Computed values

rhombohedral Li3VO4·6H2O in #146, conduction electrons; HSE06 + SOC (remark: The electrons are so heavy that they may hop rather than move in bands, which the calculation assumes); maximum PF/τ at 300 K 6.4 ×10¹⁰ W/(m K² s); maximum PF/τ at 600 K 4.2 ×10¹⁰ W/(m K² s); maximum PF/τ at 900 K 3.0 ×10¹⁰ W/(m K² s)